Simulation summary

* ErMoO₄Cl [C2/m, monoclinic]: r²SCAN frequency-pressure slope of the highest phonon mode 7.2 cm-1/GPa, Grüneisen parameter γi of the highest-wavenumber mode 0.61, lowest mode Grüneisen constant from 50 cm-1 upwards -2.5, bulk modulus B 82 GPa
* Zr4AsTe5 [C2/m]: r²SCAN cell volume per atom 28.6 Å³ per atom
* K2GeSe3 [P-1], As on Se's site, site 2i at 0.28 0.96 0.47: r2SCAN+rVV10 with HSE06 band edges (+/0) donor level above the valence band 0.76 eV, (+/0) donor level below the conduction band 1.90 eV, (0/−) acceptor level above the valence band 1.37 eV, (0/−) acceptor level below the conduction band 1.29 eV
* barium terbium iridium oxide Ba₃Tb₂IrO₉ [P3̄m1, trigonal], 193Ir Mössbauer spectroscopy: r²SCAN isomer shift (IS) at the Ir site relative to Ir metal 0.98 mm/s